Computed values

According to r2SCAN with HSE06's shift, a-In2O3-SnO2-MgO (molar ratio 21.2:42.4:36.4) (remark: a learned potential made the glass) has an optical constant n at 633 nm of 1.996.
According to r2SCAN with HSE06's shift, amorphous Si47C24H20N9 at 2.369 g/cm³ (remark: a learned potential made the glass; this method failed a lab check: refractive index) has an optical constant n at 633 nm of 2.723.